DFT results

DFT-r2SCAN gives tetragonal ScMgRh2 (space group P4/mmm) an absorption of a small sphere in water (400 to 700 nm) of 20 μm²/μm³ and an absorption of a small sphere in water (700 to 1350 nm) of 7.0 μm²/μm³.